Pd2Si in P4/nmm by DFT-r2SCAN => 4d orbital population per Pd atom (occupied states) 9.3, DOS-weighted average of E − E_F over occupied Pd 4d states -4.06 eV, 3p orbital population per Si atom (occupied states) 2.7, DOS-weighted average of E − E_F over occupied Si 3p states -4.71 eV
LaRu in Pnma by DFT-r2SCAN => 5d orbital population per La atom (occupied states) 2.1, DOS-weighted average of E − E_F over occupied La 5d states -1.94 eV, 4f orbital population per La atom (occupied states) 0.2, DOS-weighted average of E − E_F over occupied La 4f states -1.61 eV, 4d orbital population per Ru atom (occupied states) 7.3, DOS-weighted average of E − E_F over occupied Ru 4d states -2.38 eV
Ba5PdO in C2/c by DFT-r2SCAN => 5p orbital population per Ba atom (occupied states) 5.9, DOS-weighted average of E − E_F over occupied Ba 5p states -14.42 eV, 4d orbital population per Pd atom (occupied states) 9.7, DOS-weighted average of E − E_F over occupied Pd 4d states -2.85 eV, 2p orbital population per O atom (occupied states) 5.3, DOS-weighted average of E − E_F over occupied O 2p states -3.93 eV
chromium sesquiselenide in P3̄1c by DFT-r2SCAN => 3d orbital population per Cr atom (occupied states) 4.7, DOS-weighted average of E − E_F over occupied Cr 3d states -2.39 eV, 4p orbital population per Se atom (occupied states) 4.6, DOS-weighted average of E − E_F over occupied Se 4p states -3.12 eV
Rb2AgBr2Cl2 in Pmm2 by r2SCAN+rVV10 => 3p orbital population per Cl atom (occupied states) 5.6, chlorine 3p band centre (filled states only, valence band top at zero) -2.20 eV
RhIr₂Ga₃ in P4/mmm by DFT-r2SCAN => 4p orbital population per Ga atom (occupied states) 2.1, DOS-weighted average of E − E_F over occupied Ga 4p states -5.48 eV
Na₂PdNpO₆ in R3̄ by DFT-r2SCAN => 2p orbital population per O atom (occupied states) 4.7, oxygen 2p band centre (filled states only, valence band top at zero) -2.57 eV
Rb₂PtSe₂ in Immm by r2SCAN+rVV10 => 4p orbital population per Rb atom (occupied states) 6.0, rubidium 4p band centre (filled states only, valence band top at zero) -11.46 eV, 5d orbital population per Pt atom (occupied states) 8.8, platinum 5d band centre (filled states only, valence band top at zero) -2.54 eV, 4p orbital population per Se atom (occupied states) 4.8, selenium 4p band centre (filled states only, valence band top at zero) -2.66 eV
DySnGe in Cmcm by DFT-r2SCAN => 4s orbital population per Ge atom (occupied states) 1.4, DOS-weighted average of E − E_F over occupied Ge 4s states -8.32 eV, 4p orbital population per Ge atom (occupied states) 2.8, DOS-weighted average of E − E_F over occupied Ge 4p states -2.61 eV
La₂Ru₁₂As₇ in P6̄ by DFT-r2SCAN => 4s orbital population per As atom (occupied states) 1.5, DOS-weighted average of E − E_F over occupied As 4s states -12.29 eV, 4p orbital population per As atom (occupied states) 3.3, DOS-weighted average of E − E_F over occupied As 4p states -4.89 eV
Zr₃Zn₄In₂ in C2/m by DFT-r2SCAN => 5p orbital population per In atom (occupied states) 3.0, DOS-weighted average of E − E_F over occupied In 5p states -2.70 eV
KV3Sb5 in P6/mmm by r2SCAN+rVV10 => 3p orbital population per K atom (occupied states) 6.0, DOS-weighted average of E − E_F over occupied K 3p states -15.51 eV, 3d orbital population per V atom (occupied states) 4.0, DOS-weighted average of E − E_F over occupied V 3d states -1.95 eV, 5s orbital population per Sb atom (occupied states) 1.7, DOS-weighted average of E − E_F over occupied Sb 5s states -9.64 eV
YCoSb₂ in P4/nmm by DFT-r2SCAN => 5p orbital population per Sb atom (occupied states) 3.5, DOS-weighted average of E − E_F over occupied Sb 5p states -3.44 eV
Ca3MgZn4 in P4/mmm by DFT-r2SCAN => 3d orbital population per Zn atom (occupied states) 10, DOS-weighted average of E − E_F over occupied Zn 3d states -7.28 eV
BaCaHfZrO₆ in F4̄3m by DFT-r2SCAN => 5p orbital population per Ba atom (occupied states) 5.9, barium 5p band centre (filled states only, valence band top at zero) -10.48 eV, 5d orbital population per Hf atom (occupied states) 1.8, hafnium 5d band centre (filled states only, valence band top at zero) -2.92 eV, 4d orbital population per Zr atom (occupied states) 1.8, zirconium 4d band centre (filled states only, valence band top at zero) -2.94 eV
Sc₄IrCu₂Al in R3̄m by DFT-r2SCAN => 3d orbital population per Sc atom (occupied states) 1.9, DOS-weighted average of E − E_F over occupied Sc 3d states -2.16 eV, 5d orbital population per Ir atom (occupied states) 8.1, DOS-weighted average of E − E_F over occupied Ir 5d states -3.03 eV, 3d orbital population per Cu atom (occupied states) 9.7, DOS-weighted average of E − E_F over occupied Cu 3d states -3.24 eV